First-principles data

1. NpSn2F8 (C2/m, No. 12): r2SCAN+rVV10 shifted to the HSE06 gap long-wavelength index of refraction 1.79, electronic dielectric constant 3.19, refractive index at 589 nm 1.82, optical anisotropy Δn in the long-wavelength limit 0.035, birefringence (λ = 589 nm) 0.042, Abbe number 34
2. ReRu2OsIr4 (Amm2, No. 38): DFT (r2SCAN) ρ_calc 19.97 g/cm^3, decomposition energy (negative if stable) 13 meV/atom, crystal binding energy relative to isolated atoms 7.20 eV atom⁻¹, electronic DOS g(EF) 0.79 per eV per atom
3. SrNi2Sb2 (I4/mmm, No. 139): DFT (r2SCAN) EFG tensor eigenvalue Vzz for Sr -1.32 ×10²¹ V/m², quadrupole asymmetry parameter for strontium 0.00, unsigned quadrupole coupling constant (QCC) of Sr 9.73 MHz, highest nuclear quadrupole resonance frequency of strontium 1.62 MHz, EFG tensor eigenvalue Vzz for Ni 0.67 ×10²¹ V/m², quadrupole asymmetry parameter for nickel 0.00
4. Ta8W2Mo (C2/m, No. 12): DFT (r2SCAN) C46 -11.1 GPa
5. Ti2V2Ga3 (Cmmm): DFT (r2SCAN) L* (CIELAB colour) 79, CIELAB red-green coordinate a* -1, b* 7, C* 7
6. La3NbO7 (Pnma, No. 62), conduction electrons: r2SCAN+SOC thermopower at 300 K for a doping level of 1e+18 cm⁻³ -658 μV/K, thermopower at 300 K for a doping level of 1e+19 cm⁻³ -460 μV/K, thermopower at 300 K for a doping level of 1e+20 cm⁻³ -264 μV/K, thermopower at 300 K for a doping level of 1e+21 cm⁻³ -79 μV/K
7. body-centered cubic Na(110)/hexagonal SrPd5(10-10): r2SCAN+rVV10 interface separation energy 2.22 J/m², shortest nearest-neighbour distance across the interface 2.77 Å, work function difference (Na minus SrPd5) -2.40 eV
8. NaPbYO3 (P2_1/m, No. 11): r2SCAN+rVV10 energy above the ground-state hull 79 meV/atom, crystal binding energy relative to isolated atoms 5.26 eV atom⁻¹, ρ_calc 6.48 g/cm^3, heat of formation with spin-orbit effects included -2.370 eV atom⁻¹
9. Ra2MgPaO6 (Fm-3m): DFT (r2SCAN) mean combined spin moment of each O atom and the polarization it induces 0.17 Bohr magnetons
10. KNa2BiO4 (I-42m, No. 121): PET-OMAD-S (machine-learned potential) incompressibility 35 GPa
11. Cu2ScSe3 (C2/m): DFT (r2SCAN) EFG tensor eigenvalue Vzz for Sc -1.30 ×10²¹ V/m², quadrupole asymmetry parameter for scandium 0.33, unsigned quadrupole coupling constant (QCC) of Sc 6.94 MHz, highest nuclear quadrupole resonance frequency of scandium 1.47 MHz
12. Fm-3m K2Se(111) on R-3c Al2O3(0001): r2SCAN+rVV10 with HSE06 band edges VBM of K2Se relative to Al2O3 1.60 eV, CBM of K2Se relative to Al2O3 -3.63 eV
13. AgPb2IrO6 (R3): hybrid DFT (HSE06) calculated minimum direct band gap 0.47 eV
14. Co6CuRuAl4 (I4mm, No. 107): PBEsol+DMFT calculated bandgap energy 0.00 eV
15. ScTi3Sb2 (I4mm): DFT (r2SCAN) total spin mag. moment incl. SO coupling 1.29 μB per formula unit
16. TlInCd2F4Cl2 (I4mm, No. 107), pressure: 4 GPa: DFT (r2SCAN) (remark: doubtful: two programs disagree under PBEsol) static dielectric constant ε0 24.7
17. I-43m Pd16S7(110) on Fm-3m CoSi2(110): r2SCAN+rVV10 interface separation energy 3.09 J/m², shortest nearest-neighbour distance across the interface 2.27 Å
18. (11-3) La2MgIrO6 surface (P2_1/c, No. 14), outermost layer O, subsurface 3 O: DFT (r2SCAN) mean in-plane tensile surface stress 0.6 N/m
19. LiBaAlP2 (C2/m, No. 12): DFT (r2SCAN) V/N 22.3 Å³/atom
20. Ca6Ni16Si7 (Fm-3m, No. 225): DFT (r2SCAN) enthalpy of formation -0.46 eV atom⁻¹
21. SrCaTe2 (R-3m), (10-17) surface, ending in half a plane of Sr over Te: r2SCAN+rVV10 E_surf 0.67 J/m²
22. K2Li2HfSe4 (C2/m): r2SCAN shifted to the HSE06 gap calculated absorption onset relative to the band gap 0.07 eV, threshold energy for direct absorption of 10 per micrometer 3.27 eV, optical absorption coefficient for vertical transitions at a wavelength of 589 nm 3.0 per μm, ideal PCE at 0.5 μm absorber thickness (direct transitions only) 22.8 %
23. Sc2BiAs (R-3m): DFT (r2SCAN) (remark: metallic, and in good metals electrons carry most of the heat) bulk-to-shear modulus ratio 1.72, vl 4.55 km s⁻¹, transverse sound velocity 2.60 km s⁻¹, average elastic wave velocity vm 2.89 km s⁻¹, Debye temperature 300 K, κph,min 0.66 W/mK
24. glassy 71SiO2–18.7Al2O3–10.3Y2O3 (mol%): hybrid DFT (HSE06) (remark: a learned potential made the glass) calculated bandgap energy with band tails included 5.790 eV